Compound	Symmetry	Case	Theory	Result
AgCu(SeO4)2	P-1	-	DFT (r2SCAN)	electron DOS mass mde 5.3 m_0; effective density of states for electrons at T = 300 K 3.1e+20 per cm³; spacing of the two lowest conduction bands in the spin channel of the CBM 0.04 eV; effective hole mass 4.1 m_0; valence band DOS mass 4.4 m_0; valence-band effective DOS at 300 K 2.3e+20 per cm³
cubic diamond (C)	-	complex formed by O on a lattice site and P on a lattice site	hybrid DFT (HSE06)	net spin moment at charge +2 1 μB; net spin moment at charge +1 0 μB; net spin moment at charge 0 1 μB; net spin moment at charge -1 0 μB
KMg2RhSb3O11(OH)	P-1	-	DFT (r2SCAN)	magnetization M 0.0 μB per atom
calcium magnesium silicide (CaMgSi)	Pnma	-	DFT (r2SCAN)	volumetric mass density 2.24 g/cm³; energy relative to competing phases -80 meV per atom; energy of cohesion 3.32 eV atom⁻¹
AlGa3S4Te2	Cm	-	DFT (r2SCAN)	hole conductivity effective mass (directional harmonic mean) 1.681 m_0; Γ-point frequency of the computational cell's topmost phonon branch 439.2 cm^-1; energy relative to the composition-weighted average of Ga2S2Te and Al2S2Te in their I41md forms 0.558 meV per atom
hafnium zirconium oxide (HfZrO4)	Pc	complex formed by a substitutional La impurity at the Zr site and a substitutional Y impurity at the Hf site, an ordered alloy	hybrid DFT (HSE06)	(0/2-) thermodynamic transition level above the valence band edge 1.08 eV; (0/2-) thermodynamic transition level below the conduction band edge 4.51 eV
aluminum oxide (Al3O)	P6322	on the lattice of Sc3O	MS0	calculated electronic band gap 0.0 eV
V5Ni intermetallic	P2/m	+1.5% biaxial strain in the (001) plane	PET-OMat-S (machine-learned potential)	lowest optical-branch frequency at the BZ center (negative for an imaginary mode) 148.3 cm^-1